Calculated properties

When LaAg$_2$Zn$_3$ (space group P6/mmm) is calculated with r2SCAN meta-GGA, the field gradient Vzz (La) is 4.18 ×10²¹ V/m², the field gradient's asymmetry (La) is 0.00, the quadrupole coupling size (La) is 20.8 MHz, the highest NQR line (La) is 4.46 MHz, the field gradient Vzz (Ag) is -7.60 ×10²¹ V/m² and the field gradient's asymmetry (Ag) is 0.00.